With PBEsol, we obtain for the neutral boron vacancy in LaRh2PtB in P4/mmm (cell size N_atoms = 30) a near-Fermi-level density of states (DOS, window half-width ≈ 0.4 eV) of 0.525 states/eV per atom.
With vdW-DF2, we obtain for Nb3Mo2WRu3Ni3 in P-1 a near-Fermi-level density of states (DOS, window half-width ≈ 0.4 eV) of 0.799 states/eV per atom.
Calculations on the neutral gallium vacancy in Hf6PdGa2 in P-62m (cell size N_atoms = 27) with TASK yield a near-Fermi-level density of states (DOS, window half-width ≈ 0.4 eV) of 0.728 states/eV per atom.
Calculations on Ti6ZnSn in Pm-3 with OFR2 yield a near-Fermi-level density of states (DOS, window half-width ≈ 0.4 eV) of 1.340 states/eV per atom.
Calculations on Ni3AgIn4 in P4/mmm (P4/mmm ordering, 50% unlike pairs) with LDA yield a near-Fermi-level density of states (DOS, window half-width ≈ 0.4 eV) of 0.418 states/eV per atom.
With PBEsol, we obtain for V6MnCo in Cmmm (at 2.5 GPa) a near-Fermi-level density of states (DOS, window half-width ≈ 0.4 eV) of 0.854 states/eV per atom.
With r2SCAN, we obtain for niobium at the manganese position in G-phase MnAl12 (site fraction 1/4) a near-Fermi-level density of states (DOS, window half-width ≈ 0.4 eV) of 0.309 states/eV per atom.
With AM05, we obtain for platinum at the gold position in Heusler ZrAu2In in Fm-3m (site fraction 1/16) a near-Fermi-level density of states (DOS, window half-width ≈ 0.4 eV) of 0.328 states/eV per atom.
With PBEsol, we obtain for manganese at the iron position (site 2 of 2) in Fe2TlSnO6 in R3 (site fraction 1/8) a near-Fermi-level density of states (DOS, window half-width ≈ 0.4 eV) of 0.474 states/eV per atom, a spin polarization near E_F of 5.22 %, a cell spin magnetic moment of 1.227 μ_B and a maximum local spin moment of 3.693 μ_B.
Calculations on a neutral Sb-on-Ti antisite (14-fold site) in Ti6CoSb2 in P-62m (27-atom cell) with PBEsol yield a near-Fermi-level density of states (DOS, window half-width ≈ 0.4 eV) of 0.892 states/eV per atom.
With GAM, we obtain for BaInGe in Pnma a near-Fermi-level density of states (DOS, window half-width ≈ 0.4 eV) of 0.429 states/eV per atom.
Calculations on SnSi3CGe3 in Pm with PBEsol yield a near-Fermi-level density of states (DOS, window half-width ≈ 0.4 eV) of 0.165 states/eV per atom, a polycrystalline shear modulus in the Voigt-Reuss-Hill approximation of 44.70 GPa, a Hill Young's modulus E_H of 113.2 GPa, a maximum phonon frequency at Γ (simulation cell) of 609.6 cm-1, a Poisson's ratio (Voigt–Reuss–Hill average) of 0.266 and a Vickers hardness H_V from an empirical formula of 6.750 GPa.
Calculations on the neutral niobium vacancy (site 2 of 3) in Nb3WVC5 in R3m (cell size N_atoms = 40) with r²SCAN+SOC yield a near-Fermi-level density of states (DOS, window half-width ≈ 0.4 eV) of 0.389 states/eV per atom.
With optB88-vdW, we obtain for HfZrSi2 in Pmc2_1 a near-Fermi-level density of states (DOS, window half-width ≈ 0.4 eV) of 0.298 states/eV per atom.
With HSE03+SOC, we obtain for Cu2PdAuSn2 in P4/nmm (2:2 superlattice) a near-Fermi-level density of states (DOS, window half-width ≈ 0.4 eV) of 0.289 states/eV per atom.
With PBEsol, we obtain for the neutral gallium vacancy (site 3 of 3) in Ga5N2As3 in C2 (cell size N_atoms = 30) a near-Fermi-level density of states (DOS, window half-width ≈ 0.4 eV) of 0.222 states/eV per atom.